First-principles data

Compound	Symmetry	Method	Remark	Result
LiAlSi2O6·H2O	P1	DFT-r2SCAN	signs depend on the cell's orientation	linear electrooptic coefficient r11 (ionic term) 0.43 pm/V; linear electrooptic coefficient r53 (ionic term) -0.38 pm/V; linear electrooptic coefficient r31 (ionic term) -0.29 pm/V; linear electrooptic coefficient r63 (ionic term) 0.33 pm/V; linear electrooptic coefficient r23 (ionic term) 0.17 pm/V; linear electrooptic coefficient r41 (ionic term) 0.24 pm/V
zirconium tungstate (ZrW2O8)	P213	DFT-r2SCAN	signs depend on the cell's orientation	linear electrooptic coefficient r41 (ionic term) -0.55 pm/V